According to r2SCAN+rVV10, weinschenkite (YPO4·2H2O) has a vibrational entropy (50 K) of 8 J/(mol K), a vibrational entropy (100 K) of 37 J/(mol K), a vibrational entropy (200 K) of 102 J/(mol K), a vibrational entropy (298 K) of 160 J/(mol K), a vibrational entropy (600 K) of 296 J/(mol K) and a vibrational entropy (1000 K) of 419 J/(mol K).